Computed values

Formula, Symmetry, System, Method, Result
S4Sn3Te2, -, nanosheet, TPSS, ionisation energy 6.02 eV
Mn3Ti3Sb2O16, P1, -, HSE06, largest magnitude of the magnetisation integrated over one Mn-centred atomic sphere 3.34 μ_B